crystal & symmetry & functional & result \\
\hline
potassium gold chloride KAuCl2 & R-3m & r²SCAN+rVV10 shifted to the HSE06 gap & refractive index at 589 nm (E ⊥ c) 1.58; refractive index along the c axis at 589 nm 1.77 \\
Rb(N2)(N3) & Pmmn & r²SCAN+rVV10 shifted to the HSE06 gap & real part of the refractive index for E ∥ a at 589 nm 1.49; refractive index at 589 nm for light polarized along b 2.01; refractive index along the c axis at 589 nm 1.48 \\
YPS$_4$ & P2$_1$/c, No. 14 & r²SCAN+rVV10 shifted to the HSE06 gap & index of refraction at 589 nm approximately perpendicular to the bc-plane 2.30; refractive index at 589 nm for light polarized along b 2.38; refractive index at 589 nm at 6° to the c axis 2.46 \\
PbGa$_2$Br$_4$ & Cmmm, No. 65 & r²SCAN+rVV10 shifted to the HSE06 gap & real part of the refractive index for E ∥ a at 589 nm 2.56; refractive index at 589 nm for light polarized along b 2.59; refractive index along the c axis at 589 nm 2.62 \\